First-principles data

Q: What does rev-vdW-DF2 give for monoclinic Hf4S5SeTe2 (Pm)?
A: The volume of the conventional unit cell is 296.6 Å³, the number of formula units Z is 1 and the volume per atom is 24.71 Å³.

Q: What does DFT (r2SCAN) give for ThO2 (Fm-3m)?
A: The volume of the conventional unit cell is 175.9 Å³ and the number of atoms in the cell is 12.

Q: What does DFT (PBEsol) give for tetragonal Fe6GaGe (P4/mmm)?
A: The volume of the conventional unit cell is 92.86 Å³ and the number of atoms in the cell is 8.

Q: What does DFT (r2SCAN) give for monoclinic BePbPSb (Cc)?
A: The volume of the conventional unit cell (Z = 4) is 396.3 Å³.

Task: estimate the HSE06+D3 result for Sn4TiS4Se6 (P3m1).
Answer: volume of the conventional unit cell 368.9 Å³, number of formula units Z 1 and volume per atom 24.59 Å³

Q: What does hybrid DFT (HSE06) give for Li2HgBr4 (Aem2)?
A: The volume of the conventional unit cell is 849.4 Å³ and the number of atoms in the cell is 28.

Task: estimate the DFT (PBEsol) result for hexagonal Fe2(SeO3)3 (P6_3/m).
Answer: volume of the conventional unit cell 397.6 Å³ and number of atoms in the cell 28

Task: estimate the BEEF-vdW result for Ca2BiSb2 (Immm).
Answer: volume of the conventional unit cell (Z = 2) 316.7 Å³